Simulation summary

compound, system, theory, zero-phonon transition energy for electron capture by the q = 0 defect [eV], "dFC (electron capture, initial charge state 0) [eV]", mean phonon energy Eph for capture of an electron by the 0 charge state [meV], lower bound on the Huang–Rhys factor S for electron capture in charge state 0, classical nonradiative multiphonon (NMP) barrier for electron capture in charge state 0 [eV], peak emission energy Eem for electron capture at charge 0 (if radiative) [eV]
orthorhombic Al₂Mo₃O₁₂, "Nb-on-Mo substitution, 8d site (0.15, 0.1, 0.38)", r2SCAN with HSE06 band edges, 3.42, 0.91, 77, 11.8, 1.73, 2.51